compound  space group  functional  result
Sc$_4$NiRu$_2$  R-3m, No. 166  DFT-r2SCAN  PDOS(E$_F$) of scandium 3d orbitals per eV per atom of Sc 0.48; PDOS(E$_F$) of nickel 3d orbitals per eV per atom of Ni 0.21; PDOS(E$_F$) of ruthenium 4d orbitals per eV per atom of Ru 0.13
Th$_5$Os$_2$Au$_2$  Cmce, No. 64  DFT-r2SCAN  PDOS(E$_F$) of thorium 6d orbitals per eV per atom of Th 0.81; PDOS(E$_F$) of thorium 5f orbitals per eV per atom of Th 0.25; PDOS(E$_F$) of osmium 5d orbitals per eV per atom of Os 0.26; PDOS(E$_F$) of gold 5d orbitals per eV per atom of Au 0.068
Ga$_3$Ge  I4/mmm, No. 139  DFT-r2SCAN  PDOS(E$_F$) of gallium 4s orbitals per eV per atom of Ga 0.12; PDOS(E$_F$) of gallium 4p orbitals per eV per atom of Ga 0.22; PDOS(E$_F$) of germanium 4s orbitals per eV per atom of Ge 0.052; PDOS(E$_F$) of germanium 4p orbitals per eV per atom of Ge 0.38
ordered Hf$_{0.5}$Ti$_{0.5}$Pd  P4/mmm, No. 123  DFT-r2SCAN  PDOS(E$_F$) of hafnium 5d orbitals per eV per atom of Hf 0.73; PDOS(E$_F$) of titanium 3d orbitals per eV per atom of Ti 1.12; PDOS(E$_F$) of palladium 4d orbitals per eV per atom of Pd 0.24
SrMnFeAs$_2$  I-4m2, No. 119  DFT-r2SCAN  PDOS(E$_F$) of strontium 4d orbitals per eV per atom of Sr 0.026; PDOS(E$_F$) of manganese 3d orbitals per eV per atom of Mn 0.092; PDOS(E$_F$) of iron 3d orbitals per eV per atom of Fe 0.17; PDOS(E$_F$) of arsenic 4s orbitals per eV per atom of As 0.002; PDOS(E$_F$) of arsenic 4p orbitals per eV per atom of As 0.040
Ti$_4$AgSi$_4$  C2/m, No. 12  DFT-r2SCAN  PDOS(E$_F$) of titanium 3d orbitals per eV per atom of Ti 0.88; PDOS(E$_F$) of silver 4d orbitals per eV per atom of Ag 0.078; PDOS(E$_F$) of silicon 3p orbitals per eV per atom of Si 0.081
Ca$_2$PtAu  Amm2, No. 38  DFT-r2SCAN  PDOS(E$_F$) of calcium 3d orbitals per eV per atom of Ca 0.24; PDOS(E$_F$) of platinum 5d orbitals per eV per atom of Pt 0.11; PDOS(E$_F$) of gold 5d orbitals per eV per atom of Au 0.029
CuGa$_{12}$Al$_6$  R-3, No. 148  DFT-r2SCAN  PDOS(E$_F$) of copper 3d orbitals per eV per atom of Cu 0.14; PDOS(E$_F$) of gallium 4s orbitals per eV per atom of Ga 0.098; PDOS(E$_F$) of gallium 4p orbitals per eV per atom of Ga 0.33; PDOS(E$_F$) of aluminum 3p orbitals per eV per atom of Al 0.20
TaNbB  Cmcm, No. 63  DFT-r2SCAN  PDOS(E$_F$) of tantalum 5d orbitals per eV per atom of Ta 0.60; PDOS(E$_F$) of niobium 4d orbitals per eV per atom of Nb 0.61; PDOS(E$_F$) of boron 2p orbitals per eV per atom of B 0.11
YPd15In4  P4/mmm  DFT-r2SCAN  PDOS(E$_F$) of yttrium 4d orbitals per eV per atom of Y 0.38; PDOS(E$_F$) of palladium 4d orbitals per eV per atom of Pd 0.67; PDOS(E$_F$) of indium 5s orbitals per eV per atom of In 0.19; PDOS(E$_F$) of indium 5p orbitals per eV per atom of In 0.16
CaMnGe$_3$  P6$_3$/mmc, No. 194  DFT-r2SCAN  PDOS(E$_F$) of calcium 3d orbitals per eV per atom of Ca 0.098; PDOS(E$_F$) of manganese 3d orbitals per eV per atom of Mn 0.38; PDOS(E$_F$) of germanium 4s orbitals per eV per atom of Ge 0.039; PDOS(E$_F$) of germanium 4p orbitals per eV per atom of Ge 0.17
CaLa$_2$SiN  P4/mmm, No. 123  DFT-r2SCAN  PDOS(E$_F$) of calcium 3d orbitals per eV per atom of Ca 0.29; PDOS(E$_F$) of lanthanum 5d orbitals per eV per atom of La 0.72; PDOS(E$_F$) of lanthanum 4f orbitals per eV per atom of La 0.077; PDOS(E$_F$) of silicon 3p orbitals per eV per atom of Si 0.11; PDOS(E$_F$) of nitrogen 2p orbitals per eV per atom of N 0.027
Mn$_5$Pd$_4$Au  P4/mmm, No. 123  DFT-r2SCAN  PDOS(E$_F$) of manganese 3d orbitals per eV per atom of Mn 0.12; PDOS(E$_F$) of palladium 4d orbitals per eV per atom of Pd 0.047; PDOS(E$_F$) of gold 5d orbitals per eV per atom of Au 0.11
La$_2$Ni$_3$IrSn$_4$  P-4m2, No. 115  DFT-r2SCAN  PDOS(E$_F$) of lanthanum 5d orbitals per eV per atom of La 0.72; PDOS(E$_F$) of lanthanum 4f orbitals per eV per atom of La 0.083; PDOS(E$_F$) of nickel 3d orbitals per eV per atom of Ni 0.42; PDOS(E$_F$) of iridium 5d orbitals per eV per atom of Ir 0.63; PDOS(E$_F$) of tin 5s orbitals per eV per atom of Sn 0.028; PDOS(E$_F$) of tin 5p orbitals per eV per atom of Sn 0.33
Y$_6$Ag$_2$C  P2$_1$/c, No. 14  DFT-r2SCAN  PDOS(E$_F$) of yttrium 4d orbitals per eV per atom of Y 1.21; PDOS(E$_F$) of silver 4d orbitals per eV per atom of Ag 0.057; PDOS(E$_F$) of carbon 2p orbitals per eV per atom of C 0.16
ScCu$_5$Sn$_2$  P4/mmm, No. 123  DFT-r2SCAN  PDOS(E$_F$) of scandium 3d orbitals per eV per atom of Sc 0.91; PDOS(E$_F$) of copper 3d orbitals per eV per atom of Cu 0.083; PDOS(E$_F$) of tin 5s orbitals per eV per atom of Sn 0.028; PDOS(E$_F$) of tin 5p orbitals per eV per atom of Sn 0.28
TaMn2B4  Immm  DFT-r2SCAN  PDOS(E$_F$) of tantalum 5d orbitals per eV per atom of Ta 0.32; PDOS(E$_F$) of manganese 3d orbitals per eV per atom of Mn 0.53; PDOS(E$_F$) of boron 2p orbitals per eV per atom of B 0.064
Y$_2$RuCu$_3$Ga$_4$  P-4m2, No. 115  DFT-r2SCAN  PDOS(E$_F$) of yttrium 4d orbitals per eV per atom of Y 0.63; PDOS(E$_F$) of ruthenium 4d orbitals per eV per atom of Ru 0.68; PDOS(E$_F$) of copper 3d orbitals per eV per atom of Cu 0.079; PDOS(E$_F$) of gallium 4s orbitals per eV per atom of Ga 0.030; PDOS(E$_F$) of gallium 4p orbitals per eV per atom of Ga 0.31
NiPd  Pmma, No. 51  DFT-r2SCAN  PDOS(E$_F$) of nickel 3d orbitals per eV per atom of Ni 1.04; PDOS(E$_F$) of palladium 4d orbitals per eV per atom of Pd 0.48
Cr2Fe3Rh4  C2/m  DFT-r2SCAN  PDOS(E$_F$) of chromium 3d orbitals per eV per atom of Cr 0.87; PDOS(E$_F$) of iron 3d orbitals per eV per atom of Fe 0.69; PDOS(E$_F$) of rhodium 4d orbitals per eV per atom of Rh 0.57
Pd$_3$Zn$_3$Al  R-3m, No. 166  DFT-r2SCAN  PDOS(E$_F$) of palladium 4d orbitals per eV per atom of Pd 0.14; PDOS(E$_F$) of zinc 3d orbitals per eV per atom of Zn 0.005; PDOS(E$_F$) of aluminum 3p orbitals per eV per atom of Al 0.44
SrMg$_2$Pd  Cmcm, No. 63  DFT-r2SCAN  PDOS(E$_F$) of strontium 4d orbitals per eV per atom of Sr 0.91; PDOS(E$_F$) of palladium 4d orbitals per eV per atom of Pd 0.13
AlB2-type CrB2  P6/mmm  DFT-r2SCAN  PDOS(E$_F$) of chromium 3d orbitals per eV per atom of Cr 0.89; PDOS(E$_F$) of boron 2p orbitals per eV per atom of B 0.094
Nb$_2$Mn$_{21}$C$_6$  Fm-3m, No. 225  DFT-r2SCAN  PDOS(E$_F$) of niobium 4d orbitals per eV per atom of Nb 0.48; PDOS(E$_F$) of manganese 3d orbitals per eV per atom of Mn 0.65; PDOS(E$_F$) of carbon 2p orbitals per eV per atom of C 0.12